First-principles data

- Zn2SO (P-4m2): PBEsol volume of the unit cell 60.76 Å³, number of formula units Z 1, volume per atom 15.19 Å³
- Rb2PtS2 (Immm, #71): r2SCAN+rVV10 volume of the unit cell 257.8 Å³, number of atoms in the cell 10
- Ba3Gd4O9 (R3, #146): r2SCAN volume of the unit cell (hexagonal axes) 849.6 Å³, number of formula units Z 3
- K3Pd(CN)3 (P-62m, #189): r2SCAN unit-cell volume 216.8 Å³, number of formula units Z 1